{"formula": "orthorhombic Ca₆In₅", "sg": "Immm", "xc": "DFT-r2SCAN", "absorption of a small sphere in water (400 to 700 nm) [μm²/μm³]": 26, "absorption of a small sphere in water (700 to 1350 nm) [μm²/μm³]": 6.7}
{"formula": "hexagonal Co₃Ir", "sg": "P-6m2", "xc": "DFT-r2SCAN", "absorption of a small sphere in water (400 to 700 nm) [μm²/μm³]": 9.5, "absorption of a small sphere in water (700 to 1350 nm) [μm²/μm³]": 3.2}